Calculated properties

- pyrite-type CdSe2: r2SCAN+rVV10 calculated density 6.14 g/cc, energy relative to competing phases 18 meV atom⁻¹, cohesive energy per atom 2.71 eV per atom
- tetragonal Pd4Pt4Al in I4/mmm: r²SCAN magnitude of the Al quadrupole coupling constant 0.915 MHz, highest zero-field quadrupole resonance frequency of the Al nuclei 0.274 MHz